Crystal, Space group, Method, Result
InGa4PBi4, R3m, PBEsol, "volume of the unit cell (hexagonal axes, Z = 3) 913.9 Å³"
CdZn5S6, P3m1, Stillinger-Weber (force field), volume of the unit cell 246.8 Å³; number of formula units Z 1